Cr2 Ni3 O24 P6 Sb1 (R3)
functional: r2SCAN+U
C15: -1.2 GPa